DFT results

[TPSS] NiCu2 in Fm-3m: unit cell volume (Z = 4) = 158.4 Å³, volume per atom = 13.20 Å³
[rigid-ion Morse (force field)] MgMnO2 in P2_1/m: unit cell volume (Z = 4) = 163.4 Å³
[PBEsol] As2O2Se in I4/mmm: unit cell volume (Z = 2) = 139.4 Å³
[BEEF-vdW] LaHf2CoIr in Cmcm: unit cell volume (20 atoms) = 430.0 Å³
[LDA] HfZrO in P3m1: unit cell volume = 44.83 Å³, number of formula units Z = 1
[LDA+U] VCrO2Cl2 in Pmm2: unit cell volume (Z = 1) = 93.48 Å³
[MS-PBEl] AmCl3 in P63/m: unit cell volume = 207.4 Å³, number of formula units Z = 2
[HSE06] Sc2MoO6 in P42/mnm: unit cell volume (18 atoms) = 208.6 Å³
[PBEsol] V3WCN2 in Imm2: unit cell volume (14 atoms) = 137.2 Å³
[HISS] TiTaAgAl in Pmmm: unit cell volume (Z = 1) = 66.47 Å³
[r²SCAN+U] BaCo(SO4)2 in R-3: unit cell volume (hexagonal axes) = 457.2 Å³, number of atoms in the cell = 36
[PET-OMat-S (machine-learned potential)] Co2Ni3CuAl6 in Cm: unit cell volume (Z = 2) = 289.9 Å³
[rev-vdW-DF2] CaCuSb in P6_3/mmc: unit cell volume = 138.2 Å³, number of formula units Z = 2
[r²SCAN+rVV10] Bi3Cu2Sb3O14 in R-3m: unit cell volume (hexagonal axes) = 830.3 Å³, number of atoms in the cell = 66
[LDA] SnGe6Si in R3m: unit cell volume (hexagonal axes) = 568.0 Å³, number of atoms in the cell = 24, volume per atom = 23.67 Å³
[r2SCAN] In3AlP3As in Cm: unit cell volume = 398.6 Å³, number of atoms in the cell = 16
[HSE06] CdGaAsS in R3m: unit cell volume (hexagonal axes, Z = 3) = 288.8 Å³
[LDA] Ru5Si3 in Pbam: unit cell volume = 201.5 Å³, number of atoms in the cell = 16, volume per atom = 12.59 Å³
[MACE-MPA-0 (a learned potential that was trained on PBE), at its own relaxed structure and not DFT's] zinc-blende gallium(III) arsenide in F-43m: unit cell volume = 189.0 Å³, number of formula units Z = 4
[MACE-MPA-0 (machine-learned potential)] YAuOSe in Cmme: unit cell volume = 306.9 Å³, number of formula units Z = 4
[r²SCAN+U] YNiCoO4 in P21/m: unit cell volume = 171.5 Å³, number of atoms in the cell = 14, volume per atom = 12.25 Å³
[Stillinger-Weber (force field)] CdZn2HgSeTe3 in Cm: unit cell volume = 471.2 Å³, number of formula units Z = 2
[r2SCAN] Zr6MnRu3Ga2O2 in Imm2: unit cell volume (56 atoms) = 878.6 Å³
[r²SCAN+rVV10] C18H16S2 in P-1: unit cell volume (36 atoms) = 331.6 Å³, volume per atom = 9.210 Å³
[r²SCAN+U] CuNi2F6 in P42/mnm: unit cell volume = 200.2 Å³, number of formula units Z = 2, volume per atom = 11.12 Å³
[PET-OMat-S (machine-learned potential)] Ge3C in P-6m2: unit cell volume (8 atoms) = 145.1 Å³
[r2SCAN] K4Sc14Se21 in C2/m: unit cell volume = 2014 Å³, number of atoms in the cell = 78
[r²SCAN+D4] zirconium tritelluride in P2_1/m: unit cell volume (8 atoms) = 239.2 Å³
[Stillinger-Weber (force field)] wurtzite CdS in P63mc: unit cell volume (4 atoms) = 99.33 Å³
[PBEsol] In2AlAs2Sb in Cm: unit cell volume = 338.2 Å³, number of formula units Z = 2
[PBEsol] ZrNb3CrN5 in R3m: unit cell volume (hexagonal axes, Z = 3) = 309.2 Å³
[r2SCAN] Ca4Mg4SnGe3 in I4mm: unit cell volume = 590.3 Å³, number of formula units Z = 2